DFT results

With r2SCAN+D3(BJ), we obtain for Li$_2$SiF$_6$ (lithium fluorosilicate) (space group P321, #150) a unit cell volume of 255.3 Å³ and a number of atoms in the cell of 27.

Calculations on Lu2Se3 (space group R-3c) with SevenNet-l3i5+D3(BJ) (machine-learned potential) yield a unit cell volume (hexagonal axes, 30 atoms) of 796.1 Å³.

With r2SCAN+rVV10, we obtain for CuSbTe$_2$ (copper antimony ditelluride) (space group Cmc2$_1$, #36) a unit cell volume of 470.9 Å³, a number of formula units Z of 4 and a volume per atom of 29.43 Å³.

Calculations on SrCaCr(PO$_4$)$_2$ (space group P$\bar{1}$, #2) with r2SCAN+U yield a unit cell volume of 329.2 Å³, a number of formula units Z of 2 and a volume per atom of 12.66 Å³.

Calculations on RbBSe$_3$ (space group P2$_1$/c, #14) with DFT (r2SCAN) yield a unit cell volume of 554.2 Å³ and a number of atoms in the cell of 20.

Calculations on fluorite-type platinum dialuminide (space group Fm$\bar{3}$m, #225) with SevenNet-l3i5 (machine-learned potential) yield a unit cell volume (Z = 4) of 210.2 Å³ and a volume per atom of 17.52 Å³.

With EAM (force field), we obtain for TiCoCu (space group P4/nmm, #129) (remark: doubtful: it relaxed to a cell whose proportions differ from the given one's by over 8%) a unit cell volume (6 atoms) of 80.69 Å³ and a volume per atom of 13.45 Å³.

Calculations on CdB$_2$I$_8$ (space group P$\bar{3}$m1, #164) with PBE+D3(BJ) yield a unit cell volume of 444.7 Å³, a number of formula units Z of 1 and a volume per atom of 40.43 Å³.

Calculations on Tl2MgNiF6 (space group P4/mmm) with r2SCAN+U yield a unit cell volume (Z = 1) of 136.3 Å³ and a volume per atom of 13.63 Å³.

Calculations on Y$_{10}$NiCd$_3$ (space group P6$_3$/mmc, #194) with DFT (r2SCAN) yield a unit cell volume of 791.3 Å³ and a number of formula units Z of 2.

With DFT (r2SCAN), we obtain for Ag$_4$MgAl$_3$O$_8$ (space group R$\bar{3}$m, #166) a unit cell volume (hexagonal axes) of 538.1 Å³ and a number of formula units Z of 3.

With SevenNet-l3i5+D3(BJ) (machine-learned potential), we obtain for LiBiO$_2$ (space group P4mm, #99) a unit cell volume of 54.12 Å³ and a number of atoms in the cell of 4.

With r2SCAN+rVV10, we obtain for C11H8AgN3O3S (space group P-1) a unit cell volume (Z = 2) of 564.3 Å³ and a volume per atom of 10.45 Å³.

Calculations on BaB2ZrO6 (space group R-3) with PET-MAD-S 1.6 (machine-learned potential) yield a unit cell volume (hexagonal axes, 30 atoms) of 393.8 Å³.

Calculations on SnSiO4 (space group I41md) with DFT (PBE) yield a unit cell volume (24 atoms) of 251.1 Å³.

Calculations on Ni$_4$Cd$_3$Si$_3$ (space group Pm, #6) with SevenNet-0 (machine-learned potential) (remark: doubtful: it relaxed to a cell whose proportions differ from the given one's by over 8%) yield a unit cell volume of 152.8 Å³ and a number of atoms in the cell of 10.

Calculations on SrMg$_2$Al$_2$N$_4$ (space group Cm, #8) with DFT (PBEsol) yield a unit cell volume (18 atoms) of 221.5 Å³.

Calculations on AlGa$_3$PAsSb$_2$ (space group Pm, #6) with DFT (LDA) yield a unit cell volume of 194.7 Å³ and a number of formula units Z of 1.

With hybrid DFT (HSE06), we obtain for defect chalcopyrite HgIn$_2$Te$_4$ a unit cell volume (14 atoms) of 506.8 Å³.

With PET-OMat-S (machine-learned potential), we obtain for Au$_6$LiAg (space group Cmmm, #65) a unit cell volume (16 atoms) of 278.6 Å³ and a volume per atom of 17.41 Å³.

With r2SCAN+U+rVV10, we obtain for MoBr$_3$ (molybdenum(III) bromide) (space group R$\bar{3}$c, #167) a unit cell volume (hexagonal axes, Z = 6) of 643.9 Å³ and a volume per atom of 26.83 Å³.

Calculations on HfIrGa$_5$ (space group P4/mmm, #123) with PET-OMat-S (machine-learned potential) yield a unit cell volume (Z = 1) of 121.6 Å³.

Calculations on K$_2$CdO$_2$ (space group I4/mmm, #139) with DFT (r2SCAN) yield a unit cell volume of 213.0 Å³, a number of formula units Z of 2 and a volume per atom of 21.30 Å³.

Calculations on AgInSe (space group Cmcm, #63) with BEEF-vdW yield a unit cell volume of 333.0 Å³ and a number of atoms in the cell of 12.